Simulation summary

crystal & space group & theory & result \\
\hline
HgAlSeBr & P3m1, trigonal & r2SCAN+rVV10 & hole effective mass m$_{h}$* in the (001) plane 0.63 m_0; hole effective mass along c 1.5 m_0 \\
Pb6TiO8 & P21 & DFT-r2SCAN & computed direct gap E$_{g}$^dir 2.33 eV \\